Simulation summary

At the GGA-PBEsol level, Nb (niobium) (space group Fd-3m, #227) (remark: doubtful: two programs disagree under PBEsol) shows an electron-phonon coupling constant λ of 0.404. As measured, Nb (Im-3m) has an electron–phonon coupling constant of 0.97 (empirical, from tunnelling or Tc measurements).
According to r2SCAN meta-GGA, LuScGe2 (space group Amm2, #38) has an electron-phonon coupling constant λ of 0.305 and an electrons' mean free path at 300 K of 8.032 nm.
At the r2SCAN meta-GGA level, Sr2PtGe (space group Amm2, #38) shows an electron-phonon coupling constant λ of 0.436 and an electrons' mean free path at 300 K of 4.500 nm.
According to r2SCAN meta-GGA, MgYZn2 (space group Fm-3m) has an electron-phonon coupling constant λ of 0.304 and an electrons' mean free path at 300 K of 12.12 nm.
According to r2SCAN meta-GGA, MgRuGa (space group Cmcm, #63) has an electron-phonon coupling constant λ of 0.334 and an electrons' mean free path at 300 K of 7.770 nm.
According to r2SCAN meta-GGA, Pt3Zn5 (space group Cmmm, #65) has an electron-phonon coupling constant λ of 0.306 and an electrons' mean free path at 300 K of 15.12 nm.
According to r2SCAN meta-GGA, ZrTa2W3 (space group P2/m, #10) (keeping the TiTa2W3 lattice) has an electron-phonon coupling constant λ of 0.744 and an electrons' mean free path at 300 K of 5.215 nm.
According to r2SCAN meta-GGA, ZnCuGaAl (space group Cmme, #67) has an electron-phonon coupling constant λ of 0.511 and an electrons' mean free path at 300 K of 10.56 nm.